{"formula": "Ti6IrPt5", "sg": "C2/m", "xc": "r2SCAN", "formation energy [eV per atom]": -0.98}